At the TPSS level, Lu (space group P63/mmc) shows a unit cell volume of 44.75 Å³ and a number of atoms in the cell of 2.
According to PBE+U, C6Fe3Gd2Tb2 (space group R-3m) has a volume of the conventional unit cell (hexagonal axes) of 574.9 Å³, a number of formula units Z of 3 and a volume per atom of 14.74 Å³.
According to WC, α-quartz GeO2 has a unit cell volume of 119.9 Å³ and a number of atoms in the cell of 9.
At the PBEsol level, AgSb (space group I41/amd) shows a cell volume (Z = 4) of 172.9 Å³.